Within DFT-r2SCAN, Zn2MoO5 (C2) is found to have a formation energy per atom of -1.76 eV atom⁻¹.